DFT results

Task: estimate the PBEsol result for FeGaAl (space group Pmmm).
Answer: volume per atom 14.6 Å³/atom